crystal & space group & method & result \\
\hline
Y$_{9}$AlSi$_{3}$S$_{21}$ & R3, no. 146 & r2SCAN & unit cell volume (hexagonal axes, 204 atoms) 4286 Å³ \\
BaSrIn$_{4}$O$_{8}$ & Pm, no. 6 & r2SCAN & volume of the conventional unit cell 214.6 Å³; number of atoms in the cell 14; volume per atom 15.33 Å³ \\
tetragonal palladium sulfide & - & r2SCAN+rVV10 & volume of the unit cell 274.9 Å³; number of formula units Z 8 \\
Pr$_{2}$Au$_{5}$Zn$_{5}$ & Pmmm, no. 47 & r2SCAN+rVV10 & unit cell volume 225.8 Å³; number of atoms in the cell 12 \\
RhCu & P-6m2, no. 187 & PET-OMat-S (machine-learned potential) & cell volume (Z = 1) 26.42 Å³ \\
potassium hexafluorotantalate & Fm-3m, no. 225 & PET-MAD-S 1.6 (machine-learned potential) & conventional cell volume (Z = 4) 751.6 Å³ \\
CsInF$_{4}$ & P4/mmm, no. 123 & PBE & unit cell volume (6 atoms) 125.2 Å³ \\
Ga5AlN4As2 & P3m1 & r2SCAN & cell volume 174.3 Å³; number of formula units Z 1 \\
theta-TaN & P-6m2 & LDA & cell volume V 20.81 Å³; number of formula units Z 1; volume per atom 10.40 Å³ \\
CaZn17Al & R3m & r2SCAN & cell volume (hexagonal axes) 887.5 Å³; number of atoms in the cell 57 \\
beta-arsenic telluride & R-3m, no. 166 & HSE06+D3 & cell volume (hexagonal axes, 15 atoms) 411.2 Å³ \\
BaSrNiZn & R3m & r2SCAN+rVV10 & unit cell volume (hexagonal axes, Z = 3) 392.0 Å³ \\
V3WCo4Ge4 & Pm & MACE-MPA-0 (machine-learned potential) & volume of the unit cell (Z = 1) 155.9 Å³; volume per atom 12.99 Å³ \\
C$_{7}$H$_{6}$N$_{2}$ & P2$_{1}$, no. 4 & r2SCAN+rVV10 & conventional cell volume (Z = 2) 274.8 Å³; volume per atom 9.160 Å³ \\
U$_{2}$Al$_{3}$C$_{4}$ & P6$_{3}$/mmc, no. 194 & r2SCAN & unit cell volume (18 atoms) 238.3 Å³; volume per atom 13.24 Å³ \\
Sc4TaN5 & I4/m & r2SCAN & unit cell volume (Z = 2) 220.8 Å³; volume per atom 11.04 Å³ \\
Na$_{2}$PtSe$_{2}$ & Cmmm, no. 65 & r2SCAN+rVV10 & cell volume V 231.1 Å³; number of formula units Z 2 \\
Ge2N2O & Cmc21 & r2SCAN & unit cell volume (Z = 4) 276.0 Å³ \\
CrNiAs2 & P-3m1 & r2SCAN & volume of the conventional unit cell (4 atoms) 61.40 Å³; volume per atom 15.35 Å³ \\
B1 scandium antimonide & - & PBE & unit cell volume (8 atoms) 205.9 Å³ \\
YRu$_{2}$P$_{2}$ & I4/mmm, no. 139 & r2SCAN & unit-cell volume (10 atoms) 155.6 Å³ \\
Co$_{2}$Pd$_{3}$Ni$_{3}$ & Pmmm, no. 47 & PBEsol & volume of the conventional unit cell (8 atoms) 97.01 Å³ \\
CaLaPd$_{4}$Ge$_{2}$ & P-6m2, no. 187 & PBEsol & volume of the conventional unit cell 155.9 Å³; number of formula units Z 1; volume per atom 19.49 Å³ \\
Ni$_{4}$Ta$_{2}$O$_{9}$ & P-3c1, no. 165 & r2SCAN+U & conventional cell volume 318.0 Å³; number of formula units Z 2 \\
PbHgF$_{6}$ & R-3, no. 148 & r2SCAN & volume of the unit cell (hexagonal axes) 383.3 Å³; number of formula units Z 3; volume per atom 15.97 Å³ \\
2H-AuAlO2 & P63/mmc & PBE & volume of the conventional unit cell (8 atoms) 91.76 Å³ \\
In$_{4}$Te$_{2}$SeS & R3m, no. 160 & rVV10 & conventional cell volume (hexagonal axes) 787.4 Å³; number of atoms in the cell 24 \\
Re$_{2}$AgGa & P4/mmm, no. 123 & r2SCAN & cell volume V (Z = 1) 59.79 Å³; volume per atom 14.95 Å³ \\
TiBiFe2O6 & R3 & PBEsol & cell volume (hexagonal axes, Z = 3) 338.1 Å³; volume per atom 11.27 Å³ \\
PrTmCo$_{2}$O$_{6}$ & R3, no. 146 & r2SCAN & volume of the conventional unit cell (hexagonal axes) 313.8 Å³; number of atoms in the cell 30 \\
Ta$_{4}$GaB & P4/mcc, no. 124 & PET-MAD-S 1.6 (machine-learned potential) & cell volume V (12 atoms) 182.2 Å³ \\
In$_{6}$PAs$_{5}$ & P-4m2, no. 115 & GFN1-xTB (tight binding) & unit cell volume 334.0 Å³; number of atoms in the cell 12 \\